Computed values

crystal  space group  functional  result
La3GaO6  Cmc21  r2SCAN  rms displacement along one axis at 298 K (La) 0.073 Å; rms displacement along one axis at 298 K (Ga) 0.073 Å; rms displacement along one axis at 298 K (O) 0.089 Å
Ba5TeS4  C2/m  r2SCAN+rVV10  rms displacement along one axis at 298 K (Ba) 0.103 Å; rms displacement along one axis at 298 K (Te) 0.103 Å; rms displacement along one axis at 298 K (S) 0.108 Å
ZnBe3Se4  P-43m  r2SCAN  rms displacement along one axis at 298 K (Zn) 0.093 Å; rms displacement along one axis at 298 K (Be) 0.095 Å; rms displacement along one axis at 298 K (Se) 0.079 Å
Sr6SeS5  C2/m  r2SCAN+rVV10  rms displacement along one axis at 298 K (Sr) 0.092 Å; rms displacement along one axis at 298 K (Se) 0.091 Å; rms displacement along one axis at 298 K (S) 0.093 Å
Ba3CrN3  P63/m  r2SCAN  rms displacement along one axis at 298 K (Ba) 0.107 Å; rms displacement along one axis at 298 K (Cr) 0.094 Å; rms displacement along one axis at 298 K (N) 0.115 Å
Ba3Si2B6O16  P-1  r2SCAN  rms displacement along one axis at 298 K (Ba) 0.085 Å; rms displacement along one axis at 298 K (Si) 0.066 Å; rms displacement along one axis at 298 K (B) 0.073 Å; rms displacement along one axis at 298 K (O) 0.088 Å
CaRuO4  I41/amd  r2SCAN  rms displacement along one axis at 298 K (Ca) 0.104 Å; rms displacement along one axis at 298 K (Ru) 0.096 Å; rms displacement along one axis at 298 K (O) 0.133 Å
Ca3MgO4  Cmmm  r2SCAN  rms displacement along one axis at 298 K (Ca) 0.067 Å; rms displacement along one axis at 298 K (Mg) 0.092 Å; rms displacement along one axis at 298 K (O) 0.079 Å
Mg7NiSi4O16  P-1  r2SCAN+U  rms displacement along one axis at 298 K (Mg) 0.071 Å; rms displacement along one axis at 298 K (Ni) 0.065 Å; rms displacement along one axis at 298 K (Si) 0.059 Å; rms displacement along one axis at 298 K (O) 0.071 Å
zincblende SnGe  -  r2SCAN  rms displacement along one axis at 298 K (Sn) 0.101 Å; rms displacement along one axis at 298 K (Ge) 0.101 Å
Li3LaY2Se6  C2/m  r2SCAN  rms displacement along one axis at 298 K (Li) 0.228 Å; rms displacement along one axis at 298 K (La) 0.106 Å; rms displacement along one axis at 298 K (Y) 0.100 Å; rms displacement along one axis at 298 K (Se) 0.103 Å
α-PbO2-type GeO2  Pbcn  r2SCAN  rms displacement along one axis at 298 K (Ge) 0.049 Å; rms displacement along one axis at 298 K (O) 0.059 Å